{"formula": "HfZrO4", "sg": "Cmmm, no. 65", "case": "chromium atom occupying a zirconium lattice site (CrZr)", "xc": "HSE06", "emission width at 300 K (electron capture at charge 0) [eV]": 0.72}
{"formula": "rhombohedral Ca3WO6", "sg": "R-3, no. 148", "case": "samarium atom occupying a calcium lattice site (SmCa)", "xc": "r2SCAN with HSE06 band edges", "remark": "further charges may be stable", "emission width at 300 K (hole capture at charge 0) [eV]": 0.68}
{"formula": "Na2PbI4", "sg": "Cmmm", "case": "Pb vacancy", "xc": "r2SCAN+rVV10 with HSE06 band edges", "emission width at 300 K (electron capture at charge -1) [eV]": 0.60}
{"formula": "MgSn2O5", "sg": "Cmcm", "case": "N on O's site, site 8f at 0 0.31 0.06", "xc": "r2SCAN with HSE06 band edges", "emission width at 300 K (hole capture at charge -1) [eV]": 0.62}
{"formula": "majindeite (Mg2Mo3O8)", "case": "hydrogen at an interstitial site (H_i)", "xc": "r2SCAN with HSE06 band edges", "emission width at 300 K (hole capture at charge 0) [eV]": 0.48}
{"formula": "CuAu-type InGaP2", "case": "oxygen atom occupying a phosphorus lattice site (OP)", "xc": "r2SCAN with HSE06 band edges", "remark": "further charges may be stable", "emission width at 300 K (hole capture at charge -1) [eV]": 0.34}
{"formula": "hexagonal YInO3", "sg": "P63cm, no. 185", "case": "missing oxygen atom (VO), site 6c at 0.31 0 0.1", "xc": "r2SCAN with HSE06 band edges", "remark": "further charges may be stable", "emission width at 300 K (hole capture at charge +1) [eV]": 0.60}
{"formula": "BeSiAsP", "sg": "Cc", "case": "P vacancy", "xc": "r2SCAN with HSE06 band edges", "emission width at 300 K (electron capture at charge +1) [eV]": 0.29}
{"formula": "tetragonal Ga2TeSe2", "sg": "I41md, no. 109", "case": "missing selenium atom (VSe)", "xc": "r2SCAN+rVV10 with HSE06 band edges", "emission width at 300 K (hole capture at charge -1) [eV]": 0.44}
{"formula": "tetragonal MgHgZn2Se4", "sg": "I-42m, no. 121", "case": "missing zinc atom (VZn)", "xc": "r2SCAN+rVV10 with HSE06 band edges", "remark": "further charges may be stable", "emission width at 300 K (electron capture at charge -1) [eV]": 0.37}
{"formula": "monoclinic BaPtCl6", "sg": "C2/c, no. 15", "case": "barium self-interstitial (Ba_i)", "xc": "r2SCAN+rVV10 with HSE06 band edges", "remark": "further charges may be stable", "emission width at 300 K (hole capture at charge +1) [eV]": 0.50}
{"formula": "monoclinic Mg3ZnO4", "sg": "Cm, no. 8", "case": "missing oxygen atom (VO), site 2a at 0.3 0 0.3", "xc": "r2SCAN with HSE06 band edges", "remark": "further charges may be stable", "emission width at 300 K (hole capture at charge +1) [eV]": 0.65}